AgKRb<sub>2</sub>F<sub>6</sub> in I4/m was studied in DFT (r2SCAN), where its net magnetic moment per f.u. equals 0.00 Bohr magnetons.